Simulation summary

formula; symmetry; theory; result
HgAg2GeTeSSe2; P1, no. 1; GGA-PBEsol; "cell volume (Z = 1) 208.6 Å³; volume per atom 26.07 Å³"
S; C2/c; r2SCAN+D3(BJ); cell volume (64 atoms) 1569 Å³